DFT results

We ran PBEsol on Ruddlesden-Popper Ba2SnO4 (I4/mmm, No. 139) and found that its frequency of the lowest Γ-point optical mode (negative values denote imaginary frequencies) is 86.31 1/cm, its average κL at 300 K is 4.357 W/mK, its phonon thermal conductivity perpendicular to the c-axis at 300 K is 4.651 W/mK, its κL along the c axis at 300 K is 3.768 W/mK and its orientation-averaged phonon thermal conductivity at 300 K for isotopically pure material is 4.374 W/mK.

We ran PBEsol on fluorite-type CoSi2 (Fm-3m) (+2% uniaxial strain along [110]) and found that its frequency of the lowest Γ-point optical mode (negative values denote imaginary frequencies) is 321.2 1/cm, its λep is 0.390 and its electron mean free path at 300 K is 10.35 nm.

We ran PET-OMAD-S (machine-learned potential) on hcp Zr (at 4 GPa) and found that its frequency of the lowest Γ-point optical mode (negative values denote imaginary frequencies) is 59.01 1/cm.

We ran WC on Li2O (Fm-3m) (+1.5% shear strain between [001] and [110]) and found that its frequency of the lowest Γ-point optical mode (negative values denote imaginary frequencies) is 419.2 1/cm.